{"compound": "bilayer with carbon monofluoride on top of bismuth selenide", "method": "HSE06 with r²SCAN's spin-orbit shift", "calculated Eg(CF) [eV]": 4.91}